Computed values

Sr2InRh3O8 (space group No. 160) (at 300 K) was studied in DFT (r2SCAN), where its lattice thermal conductivity equals 2.6 W/(m K), its isotopically pure lattice thermal conductivity equals 2.6 W/(m K), its lattice thermal conductivity in 100 nm grains equals 2.3 W/(m K), its lattice thermal diffusivity equals 1.1 mm²/s, its isochoric heat capacity equals 2.28 MJ/(m³ K) and its heat capacity weighted anharmonic linewidth percent of frequency equals 3.1.
Within r2SCAN+rVV10, antiperovskite Sr3SnO (space group Pm-3m) (at 600 K) is found to have a lattice thermal conductivity of 1.8 W/(m K), an isotopically pure lattice thermal conductivity of 1.8 W/(m K), a lattice thermal conductivity in 100 nm grains of 1.6 W/(m K), a lattice thermal diffusivity of 1.2 mm²/s, an isochoric heat capacity of 1.52 MJ/(m³ K) and a heat capacity weighted anharmonic linewidth percent of frequency of 5.9.
manganese(II) metaphosphate (space group No. 15) (at 300 K) was studied in r2SCAN+U, where its lattice thermal conductivity equals 1.1 W/(m K), its isotopically pure lattice thermal conductivity equals 1.1 W/(m K), its lattice thermal conductivity in 100 nm grains equals 1.0 W/(m K) and its isochoric heat capacity equals 2.10 MJ/(m³ K).
Cu2BeSiS4 (space group No. 121) (at 600 K) was studied in DFT (r2SCAN), where its lattice thermal conductivity (a) equals 4.7 W/(m K), its lattice thermal conductivity (b) equals 4.7 W/(m K) and its lattice thermal conductivity (c) equals 4.0 W/(m K).
Within r2SCAN+U, GaMoO3 (space group No. 15) (at 300 K) is found to have a lattice thermal conductivity of 14 W/(m K), an isotopically pure lattice thermal conductivity of 15 W/(m K), a lattice thermal conductivity in 100 nm grains of 7.5 W/(m K), a lattice thermal diffusivity of 6.0 mm²/s, an isochoric heat capacity of 2.39 MJ/(m³ K) and a heat capacity weighted anharmonic linewidth percent of frequency of 1.1.
Within r2SCAN+rVV10, barium disulfide (space group No. 140) (at 300 K) is found to have a lattice thermal conductivity of 3.2 W/(m K), an isotopically pure lattice thermal conductivity of 3.2 W/(m K), a lattice thermal conductivity in 100 nm grains of 2.2 W/(m K), a lattice thermal diffusivity of 2.3 mm²/s, an isochoric heat capacity of 1.41 MJ/(m³ K) and a heat capacity weighted anharmonic linewidth percent of frequency of 2.5.
Within DFT (r2SCAN), YAB (YAl3(BO3)4) (space group R32) (at 300 K) is found to have a lattice thermal conductivity (a) of 10 W/(m K), a lattice thermal conductivity (b) of 10 W/(m K) and a lattice thermal conductivity (c) of 11 W/(m K). Experimentally, it has a thermal conductivity of 11.591 W/(m K) (single crystal, along c).
Within r2SCAN+U, CaCr2O4 (space group Pmmn) (at 600 K) is found to have a lattice thermal conductivity (a) of 11 W/(m K), a lattice thermal conductivity (b) of 5.1 W/(m K) and a lattice thermal conductivity (c) of 10 W/(m K).